{"compound": "NH4Ge3O4(BO4)", "space_group": "P-1, triclinic", "method": "r2SCAN meta-GGA", "K0 [GPa]": 53}
{"compound": "MgVRh", "space_group": "I4/mmm, tetragonal", "method": "r2SCAN meta-GGA", "V quadrupolar coupling magnitude [MHz]": 0.601, "highest-frequency V NQR line [MHz]": 0.129, "Vzz(Rh) [×10²¹ V/m²]": -5.56, "EFG asymmetry parameter η at the Rh site": 0.00}
{"compound": "YAg(CO3)2", "space_group": "C2/c, monoclinic", "method": "r2SCAN meta-GGA", "ω_max [cm^-1]": 1634, "zone-center wavenumber νLO of the highest longitudinal mode [cm^-1]": 1629, "mean vibrational frequency [cm^-1]": 528, "Debye temp. (from avg. phonon frequency) [K]": 1014, "largest phonon band gap [cm^-1]": 293, "ZPVE [meV/atom]": 98.3}
{"compound": "KYCl4", "space_group": "P2/c", "method": "r2SCAN+rVV10", "hole mass along an axis tilted 6° from [101] [m_0]": 2.7, "b-axis hole mass mh,b [m_0]": 3.0, "hole mass along an axis tilted 6° from [10−1] [m_0]": 6.7}